compound & method & remark & static permittivity of the film's bulk crystal along the normal & electronic permittivity of the film's bulk crystal along the normal \\
\hline
Al(110) covered by LaLuO$_3$(100) & r2SCAN+rVV10 & this method missed its lab check & 25.0 & 4.44 \\
RuAl(100) covered by SrHfO$_3$(010) & r2SCAN+rVV10 & this method missed its lab check & 29.0 & 4.09 \\